First-principles data

DFT (r2SCAN) gives BiP3O9 (space group P21/c, monoclinic) a formation energy of -2.17 eV/atom.

PBE+D3(BJ) gives Bi3SbSeTe5 (space group Pm, monoclinic) (-2.4% [100] uniaxial strain) (remark: doubtful: the gap is so narrow that the bands may be inverted) a hole mass (harmonic mean over directions) of 0.096 m_e.

DFT (PBEsol) predicts that delafossite CuAlO2 (space group R-3m, rhombohedral) (under biaxial strain of -2% in the (0001) plane) has an energy relative to the unstrained cell of 9.530 meV/atom and a mean in-plane stress, positive in tension of -7.634 GPa.

DFT (r2SCAN) predicts that Mg4(CN2)N2 (space group R-3m, rhombohedral) has a formation energy of -0.76 eV/atom.

PET-OMAD-S (machine-learned potential) gives CaAuP (space group F-43m, cubic) a lowest optical phonon at the zone centre (negative if imaginary) of 97.37 cm⁻¹.

DFT (r2SCAN) predicts that NiZnGe (space group F-43m, cubic) has a shear modulus of 37 GPa and a Young's modulus of 101 GPa.

DFT (r2SCAN) predicts that PaGeSb (space group P4/nmm, tetragonal) has a root-mean-square Fermi velocity of 4.82 10⁵ m/s and a ratio of the highest to the lowest plasma frequency of 1.67.

r2SCAN+U gives SrNiWO6 (space group P312) a density of 6.00 g/cm³ and an energy above competing phases of 122 meV/atom.

r2SCAN+U gives LiTiVO4 (space group Cmc21, orthorhombic) a largest atomic moment of 1.47 μB, a magnetisation of 0.00 T and a lead of parallel spins over the best other order of -1 meV per magnetic atom.

DFT (PBEsol) gives inverse perovskite Ba3PbO (space group Pm-3m) a rise of pressure for each kelvin at fixed volume and 300 K by PBEsol of 1.98 MPa/K and an adiabatic warming under pressure at 300 K by PBEsol of 11.9 K/GPa.

r2SCAN+rVV10 predicts that NaH2F3 (space group P-1) has a density of 2.21 g/cm³, an energy above competing phases of 32 meV/atom and a cohesive energy of 3.56 eV/atom.

r2SCAN+U gives MnO (space group Pm-3n, cubic) a density of 3.61 g/cm³ and an energy above competing phases of 101 meV/atom. As measured, MnO (Fm-3m) has a density of 5440 kg/m³ (293 K).